Calculated properties

When triclinic Mg2Cd2BiSb7 (magnesium cadmium bismuth antimonide) (P1, #1) (temperature: 300) is calculated with Boltzmann equation in PET-MAD, on a structure that the potential relaxed and DFT didn't, the relative coherence contribution to the lattice thermal conductivity at 300 K (BTE, machine-learned potential) is 4.39 %, the Γ_4ph/Γ_total of heat-carrying modes (300 K, BTE, ML potential) is 13.6 %, the phonon MFP at 50% of cumulative κ_L at 300 K from the Boltzmann transport equation with an MLIP is 63.9 nm, the κ_ph(300 K) along a from Boltzmann transport with a machine-learned force field is 1.44 W/m·K, the MLIP-based phonon thermal conductivity in the b direction at 300 K from Boltzmann transport theory is 1.79 W/m·K and the κ_L along c at 300 K (MLIP-BTE) is 1.69 W/m·K. We ran Boltzmann equation in PET-MAD, on a structure that the potential relaxed and DFT didn't on rhombohedral Sc6WO12 (scandium tungsten oxide) (R-3, #148) (temperature: 300) and found that its relative coherence contribution to the lattice thermal conductivity at 300 K (BTE, machine-learned potential) is 9.93 %, its Γ_4ph/Γ_total of heat-carrying modes (300 K, BTE, ML potential) is 2.8 %, its phonon MFP at 50% of cumulative κ_L at 300 K from the Boltzmann transport equation with an MLIP is 31.0 nm, its κ_ph(300 K) along a from Boltzmann transport with a machine-learned force field is 7.75 W/m·K, its MLIP-based phonon thermal conductivity in the b direction at 300 K from Boltzmann transport theory is 7.75 W/m·K and its κ_L along c at 300 K (MLIP-BTE) is 6.59 W/m·K. We ran Boltzmann equation in PET-MAD, on a structure that the potential relaxed and DFT didn't on rhombohedral YSiO (R-3m, #166) (temperature: 300) and found that its relative coherence contribution to the lattice thermal conductivity at 300 K (BTE, machine-learned potential) is 0.88 %, its Γ_4ph/Γ_total of heat-carrying modes (300 K, BTE, ML potential) is 4.2 %, its phonon MFP at 50% of cumulative κ_L at 300 K from the Boltzmann transport equation with an MLIP is 35.1 nm, its κ_ph(300 K) along a from Boltzmann transport with a machine-learned force field is 17.27 W/m·K, its MLIP-based phonon thermal conductivity in the b direction at 300 K from Boltzmann transport theory is 17.27 W/m·K and its κ_L along c at 300 K (MLIP-BTE) is 8.23 W/m·K.